DFT results

Q: What does r²SCAN+U give for monoclinic Ti2VO2(PO4)2 in #14?
A: The unit cell volume (Z = 2) is 351.3 Å³.

Q: What does r²SCAN give for tetragonal Fe2RuIrAl in #107?
A: The unit cell volume (10 atoms) is 130.3 Å³.